DFT results

c-boron nitride, pair made of a carbon atom occupying a boron lattice site and a vacant boron site
functional: HSE06 hybrid DFT
remark: v_B(-3) may not be converged
binding energy for (C_{B}-Va_{B}) (q = -2) formed from C_{B} (q = +1) + Va_{B} (q = -3) (positive means attraction): 2.38 eV

MgAgAu (Imm2)
functional: r2SCAN meta-GGA
interband contribution to ε2 at 0.5 eV: 18
interband contribution to ε2 at 0.75 eV: 21
interband contribution to ε2 at 1 eV: 27
interband contribution to ε2 at 1.25 eV: 33
interband contribution to ε2 at 1.5 eV: 12
interband contribution to ε2 at 2 eV: 3.7

InGa4As3NSb (Cm)
functional: r2SCAN meta-GGA
enthalpy of formation: -0.29 eV atom⁻¹

CrMnAs (F-43m)
functional: r2SCAN meta-GGA
volume: 16.4 Å3/atom

La6Bi3SbSe2 (C2/m)
functional: r²SCAN+rVV10
volume: 33.3 Å3/atom

Y6Bi2AsTe3 (C2/m)
functional: r²SCAN+rVV10
As NQCC (absolute value): 19.7 MHz
highest As NQR frequency: 9.84 MHz

Ba2SrWO6 (R-3), vanadium atom occupying a tungsten lattice site
functional: HSE06 hybrid DFT
E(2+/+) - E_VBM: 0.73 eV
E_CBM - E(2+/+): 3.71 eV
E(+/−) - E_VBM: 1.72 eV
E_CBM - E(+/−): 2.72 eV
E(−/2−) - E_VBM: 3.20 eV
E_CBM - E(−/2−): 1.24 eV

Ti4Fe3Ir (P4/mmm)
functional: r2SCAN meta-GGA
saturation magnetic polarisation Js: 0.11 T
spin polarization ratio at the Fermi level: 38 %